Computed values

| formula | symmetry | theory | remark | result | lab value |
|---|---|---|---|---|---|
| Tl2AsF5 | Cmcm | r2SCAN+rVV10 | - | energy above hull 0.0 meV/atom; cohesive energy 3.64 eV/atom; density 7.06 g/cm³; formation energy with spin-orbit coupling -2.066 eV/atom | - |
| Sr2LaPaP4 | P2/m | r2SCAN+rVV10 | - | energy above hull 17 meV/atom; cohesive energy 5.17 eV/atom; density 5.15 g/cm³; formation energy with spin-orbit coupling -1.531 eV/atom | - |
| Cs2SnSe2S | C2/m | r2SCAN+rVV10 | - | energy above hull 0.0 meV/atom; cohesive energy 3.38 eV/atom; density 4.15 g/cm³; formation energy with spin-orbit coupling -1.128 eV/atom | - |
| CoNb2O6 | Pbcn | r2SCAN+U | - | energy above hull 0.0 meV/atom; density 5.52 g/cm³ | density 5.56 g/cm³ |
| RbBaCrH6 | F-43m | r2SCAN | - | energy above hull 0.0 meV/atom; cohesive energy 2.66 eV/atom; density 3.41 g/cm³ | - |
| Fr2NiMnF6 | R3m | r2SCAN+U | - | energy above hull 0.0 meV/atom; density 6.48 g/cm³; formation energy with spin-orbit coupling -2.781 eV/atom | - |
| Ag3VCl2F6 | C2/m | r2SCAN | - | energy above hull 0.0 meV/atom; cohesive energy 3.68 eV/atom; density 4.63 g/cm³ | - |
| K10PbHf3Mo12O48 | R-3 | r2SCAN | - | energy above hull 12 meV/atom; cohesive energy 5.56 eV/atom; density 4.06 g/cm³; formation energy with spin-orbit coupling -2.391 eV/atom | - |
| Sm5Ru2O12 | C2/m | r2SCAN | 4f levels left out | energy above hull 0.0 meV/atom; density 7.18 g/cm³; net moment without 4f moments 0.00 μB per formula unit | - |
| HgGaAlS4 | I-4 | r2SCAN | - | energy above hull 2 meV/atom; cohesive energy 3.50 eV/atom; density 4.42 g/cm³; formation energy with spin-orbit coupling -0.834 eV/atom | - |
| SrIr2As2 | P3_221 | r2SCAN | - | energy above hull 0.0 meV/atom; cohesive energy 5.08 eV/atom; density 9.97 g/cm³; formation energy with spin-orbit coupling -0.703 eV/atom | - |
| K2PbO3 | P6_3/mcm | r2SCAN | - | energy above hull 0.0 meV/atom; cohesive energy 3.58 eV/atom; density 5.70 g/cm³; formation energy with spin-orbit coupling -1.361 eV/atom | - |
| RaPdTeO6 | P312 | r2SCAN | - | energy above hull 0.0 meV/atom; cohesive energy 4.24 eV/atom; density 6.46 g/cm³; formation energy with spin-orbit coupling -1.472 eV/atom | - |
| Na2AgPdCl6 | P1 | r2SCAN | - | energy above hull 18 meV/atom; cohesive energy 2.90 eV/atom; density 3.38 g/cm³ | - |
| Sr4NCl5 | C2/m | r2SCAN+rVV10 | - | energy above hull 89 meV/atom; cohesive energy 4.28 eV/atom; density 3.25 g/cm³ | - |
| K2GaSbBr6 | R3 | r2SCAN+rVV10 | - | energy above hull 146 meV/atom; cohesive energy 2.81 eV/atom; density 3.59 g/cm³; formation energy with spin-orbit coupling -1.151 eV/atom | - |
| Cu2MgO4 | I4_1/a | r2SCAN | - | energy above hull 12 meV/atom; cohesive energy 4.27 eV/atom; density 5.33 g/cm³ | - |
| AlMo4S8 | R3m | r2SCAN | - | energy above hull 0.0 meV/atom; cohesive energy 4.83 eV/atom; density 4.73 g/cm³ | - |
| ordered In0.75Ga1.25O3 | Ia-3d | r2SCAN | - | energy above hull 44 meV/atom; cohesive energy 4.73 eV/atom; density 6.62 g/cm³ | - |
| K2MnI2Br2 | C2/m | r2SCAN+U+rVV10 | - | energy above hull 52 meV/atom; density 3.70 g/cm³; formation energy with spin-orbit coupling -1.453 eV/atom | - |
| cubic Y2O3 | Ia-3 | r2SCAN | - | energy above hull 0.0 meV/atom; cohesive energy 7.22 eV/atom; density 5.02 g/cm³ | cohesive energy 7.257 eV per atom (heats of formation), density 5.031 g/cm³ (cubic) |
| SrCaAuAs | F-43m | r2SCAN+rVV10 | - | energy above hull 81 meV/atom; cohesive energy 3.83 eV/atom; density 6.60 g/cm³; formation energy with spin-orbit coupling -1.059 eV/atom | - |
| CeMo3(BO3)4 | R32 | r2SCAN+U | - | energy above hull 27 meV/atom; density 4.89 g/cm³ | - |
| Ca3Sn2 | P4_32_12 | r2SCAN | - | energy above hull 30 meV/atom; cohesive energy 3.28 eV/atom; density 3.92 g/cm³; formation energy with spin-orbit coupling -0.731 eV/atom | - |